Simulation summary

HSE06 run on baddeleyite-type HfO₂, Ca_Hf-Ba_Hf complex (remark: the host may rearrange around Ba_Hf–Ca_Hf(+1); a lower state of Ba_Hf–Ca_Hf(+1) may be missing) finished: spin magnetic moment in the +1 charge state = 1 μB
HSE06 run on Si, Oᵢ-In_Si complex finished: spin magnetic moment in the +1 charge state = 0 μB, spin magnetic moment in the 0 charge state = 1 μB, spin magnetic moment in the -1 charge state = 0 μB
HSE06 run on alpha-quartz SiO2 (P3221), C on O's site next to F on O's site (remark: the host may rearrange around C_O–F_O(+3); C_O–F_O(+3) may not be converged) finished: spin magnetic moment in the +3 charge state = 0 μB
HSE06 run on 4H-SiC, Va_Si-B_Si complex (remark: B_Si–v_Si can rearrange into a lower defect; another spin is within 0.1 eV) finished: spin magnetic moment in the -1 charge state = 0 μB, spin magnetic moment in the -2 charge state = 3 μB, spin magnetic moment in the -3 charge state = 2 μB